Simulation summary

Compound  Space group  Functional  Remark  Result
a-As0.17Sb0.5Se0.33  -  r2SCAN+rVV10  a learned potential made the glass  density 5.61 g/cm³
Ti2Ga2N  R-3m  r2SCAN meta-GGA  -  density 5.93 g/cm³; energy above competing phases 51 meV/atom; cohesive energy 5.00 eV/atom; states at Fermi level 0.34 per eV per atom
Ba4Y3AgAl4O15  Cmc21, orthorhombic  r2SCAN meta-GGA  -  density 5.64 g/cm³; energy above competing phases 74 meV/atom; cohesive energy 6.15 eV/atom
TiV3Ru4  Pmmm  r2SCAN meta-GGA  -  density 9.18 g/cm³
La3Ni2IrO9  C2/c  r2SCAN+U  -  density 7.82 g/cm³; energy above competing phases 5 meV/atom
Hg3S2Te  I-4m2, tetragonal  r2SCAN meta-GGA  -  density 7.543 g/cm³; mean distance to the nearest neighbour 2.632 Å; lattice constant a 4.376 Å; lattice constant c 18.24 Å; mean distance from the Hg site to its 4 nearest neighbours 2.668 Å
In2Ga3As3S3  Pmm2, orthorhombic  r2SCAN meta-GGA  -  density 4.61 g/cm³; energy above competing phases 27 meV/atom; cohesive energy 3.36 eV/atom
amorphous Si oxynitride with 75% N  -  r2SCAN+rVV10  a learned potential made the glass  density 2.91 g/cm³